r2SCAN+rVV10 gives ScNi4In in F-43m a bulk modulus B of 170 GPa.

DFT-r2SCAN predicts that ordered Sc3Se0.5S1.5 in P21/m has a bulk modulus B of 87 GPa.